First-principles data

Task: estimate the r2SCAN+rVV10 result for Fm-3m LaS(100) on Pnma ZrGe(110).
Answer: work of separation 1.33 J/m², shortest distance across 2.67 Å and contact potential -1.65 eV

Task: estimate the r2SCAN meta-GGA result for Li3B7O12 (P-1).
Answer: elastic constant (C24) -19.4 GPa, elastic constant (C25) -5.5 GPa, elastic constant (C26) -8.8 GPa, elastic constant (C34) -9.0 GPa, elastic constant (C35) 2.7 GPa and elastic constant (C36) 5.5 GPa

Task: estimate the AM05 result for ScCoZn (Imma).
Answer: density of states within about 0.2 eV of the Fermi level 0.708 states/eV per atom

Q: What does r2SCAN meta-GGA give for Sr2InRhO5 (Cmc21)?
A: The electron density of states mass is 0.81 m_e, the effective density of conduction states at 300 K is 1.8e+19 per cm³, the distance to the next conduction band is 0.26 eV, the hole mass is 5.9 m_e, the hole density of states mass is 9.3 m_e and the effective density of valence states at 300 K is 7.2e+20 per cm³.